First-principles data

- WB2 on AlN(000-1): r2SCAN with HSE06 band edges (remark: this method failed its lab check) n-SBH 1.76 eV, p-SBH 3.84 eV